compound, space group, theory, result
PtCu₂Al, "F-43m, cubic", r2SCAN, volume of the unit cell 209.1 Å³; number of atoms in the cell 16; volume per atom 13.07 Å³
TiAu3, Pmmn, PBEsol, volume of the unit cell 133.3 Å³; number of formula units Z 2